First-principles data

Within PBEsol+U, plutonium oxybromide (space group P4/nmm, #129) (remark: other calculations of this phase find no net moment) is found to have a net magnetic moment of 5.00 μB/formula unit.
Within r2SCAN+rVV10, Ga₂BaSe₄ (space group Cccm, #66) is found to have a net magnetic moment of 0.00 μB/formula unit.